{"formula": "Ti5Mo", "sg": "P-1", "xc": "DFT (PBEsol)", "cell volume V (Z = 1) [Å³]": 97.46, "volume per atom [Å³]": 16.24}